Simulation summary

compound, space group, theory, electric field gradient (EFG) V_zz at nickel nuclei [×10²¹ V/m²], EFG asymmetry parameter η at the Ni site, magnitude of C_Q(Ni) [MHz], highest ν_NQR(Ni) [MHz], electric field gradient (EFG) V_zz at zinc nuclei [×10²¹ V/m²], EFG asymmetry parameter η at the Zn site
NiPt2Zn, Pmmm, r²SCAN, 7.34, 0.02, 28.7, 14.4, -2.34, 0.69